First-principles data

When FeNbTe₃ (P2₁/m) (temp. 600 K) is calculated with r2SCAN+rVV10, the 50% quantile of the κL-weighted phonon frequency distribution for a 100 nm grain size is 46 1/cm and the 90% quantile of the κL-weighted phonon frequency distribution for a 100 nm grain size is 84 1/cm.
When Sr₂FePdO₆ (R-3) (temp. 300 K) is calculated with r2SCAN+U (remark: These force constants put the top of the spectrum at 605 cm⁻¹, where frozen waves give 657, so the fit is doubtful), the 50% quantile of the κL-weighted phonon frequency distribution for a 100 nm grain size is 94 1/cm and the 90% quantile of the κL-weighted phonon frequency distribution for a 100 nm grain size is 298 1/cm.
We ran r²SCAN on AlCr₄Se₈ (F-43m) (temp. 600 K) and found that its 50% quantile of the κL-weighted phonon frequency distribution for a 100 nm grain size is 47 1/cm and its 90% quantile of the κL-weighted phonon frequency distribution for a 100 nm grain size is 113 1/cm.
When Mn₂VO₃(PO₄) (Cm) (temp. 300 K) is calculated with r2SCAN+U, the 50% quantile of the κL-weighted phonon frequency distribution for a 100 nm grain size is 75 1/cm and the 90% quantile of the κL-weighted phonon frequency distribution for a 100 nm grain size is 237 1/cm.